Simulation summary

trigonal titanium tantalum carbide Ti₂TaC₃ (P-3m1) was studied in HSE, where its conventional cell volume (Z = 1) equals 62.04 Å³.
Within r²SCAN, monoclinic ordered Rb₀.₅Na₀.₅NO₃ (C2) is found to have a unit cell volume of 304.4 Å³, a number of atoms in the cell of 20 and a volume per atom of 15.22 Å³.
Within HSE12, trigonal barium silver sulfide BaAg₂S₂ (P-3m1) is found to have a unit cell volume (Z = 1) of 121.1 Å³.
C54 TiSi₂ (Fddd) was studied in SevenNet-0 (machine-learned potential), where its volume of the unit cell equals 341.5 Å³, its number of atoms in the cell equals 24 and its volume per atom equals 14.23 Å³.